We ran DFT (r2SCAN) on Mg2Y4C in Cmmm, no. 65 and found that its ρλ along the worst axis is 117 ×10⁻¹⁶ Ω m². We ran DFT (r2SCAN) on AlZn3Sc4 in R-3m, no. 166 and found that its ρλ along the worst axis is 16.0 ×10⁻¹⁶ Ω m². We ran DFT (r2SCAN) on Pd3Ba2Si5 in Ibam, no. 72 and found that its ρλ along the worst axis is 28.4 ×10⁻¹⁶ Ω m². When Sn2InZr in P4/mmm, no. 123 is calculated with DFT (r2SCAN), the ρλ along the worst axis is 14.7 ×10⁻¹⁶ Ω m². We ran DFT (r2SCAN) on Pt3NiSc4 in Pmmm, no. 47 and found that its ρλ along the worst axis is 9.11 ×10⁻¹⁶ Ω m². We ran DFT (r2SCAN) on CoGe2 in Pnnm, no. 58 and found that its ρλ along the worst axis is 30.5 ×10⁻¹⁶ Ω m² and its spin polarisation of the current is 96 %. We ran DFT (r2SCAN) on MgRh4Zn8 in I4/mmm and found that its ρλ along the worst axis is 18.1 ×10⁻¹⁶ Ω m². When Pt6CrTa in P4/mmm, no. 123 is calculated with DFT (r2SCAN), the ρλ along the worst axis is 19.1 ×10⁻¹⁶ Ω m² and the spin polarisation of the current is 15 %. When Zr4AsP3 in R-3m, no. 166 is calculated with DFT (r2SCAN), the ρλ along the worst axis is 27.9 ×10⁻¹⁶ Ω m². When Al2Ag2Sr in I4/mmm, no. 139 is calculated with DFT (r2SCAN), the ρλ along the worst axis is 13.3 ×10⁻¹⁶ Ω m². When PdZr6Te2 in P-62m, no. 189 is calculated with DFT (r2SCAN), the ρλ along the worst axis is 113 ×10⁻¹⁶ Ω m². We ran DFT (r2SCAN) on LaPd9Bi2 in P4/mmm and found that its ρλ along the worst axis is 43.3 ×10⁻¹⁶ Ω m².